DFT results

pyrite-type PdN2 (Pa-3), electrons; r²SCAN+SOC (remark: The undoped crystal's own electrons and holes change the coefficient by 10 μV/K or more up to 10²⁰ per cm³ at 300 K, up to 10²¹ at 600 K and up to 10²¹ at 900 K, and the second set's often at heavier doping and lower temperature too. Those values, of which some even have their sign reversed, hang on the gap, and on giving electrons and holes the same relaxation time. r2SCAN usually makes a gap too narrow. HSE06 gives these bands a gap of 0.16 eV); (S²σ/τ)_max at T = 600 K: 120 ×10¹⁰ W/(m K² s); (S²σ/τ)_max at T = 900 K: 99 ×10¹⁰ W/(m K² s)
GaMgTm (P-62m, hexagonal), negative charge carriers (e⁻); HSE06 hybrid DFT; (S²σ/τ)_max at T = 300 K: 2.7 ×10¹⁰ W/(m K² s); (S²σ/τ)_max at T = 600 K: 11 ×10¹⁰ W/(m K² s); (S²σ/τ)_max at T = 900 K: 22 ×10¹⁰ W/(m K² s)
C₁₄H₁₀CdN₆S₂ (P-1, triclinic), hole transport; r²SCAN+SOC; (S²σ/τ)_max at T = 300 K: 7.6 ×10¹⁰ W/(m K² s); (S²σ/τ)_max at T = 600 K: 11 ×10¹⁰ W/(m K² s); (S²σ/τ)_max at T = 900 K: 13 ×10¹⁰ W/(m K² s)
ordered Mg₀.₂Cd₀.₈S (I-4, tetragonal), negative charge carriers (e⁻); r²SCAN+SOC; (S²σ/τ)_max at T = 300 K: 1.8 ×10¹⁰ W/(m K² s); (S²σ/τ)_max at T = 600 K: 4.9 ×10¹⁰ W/(m K² s); (S²σ/τ)_max at T = 900 K: 8.8 ×10¹⁰ W/(m K² s)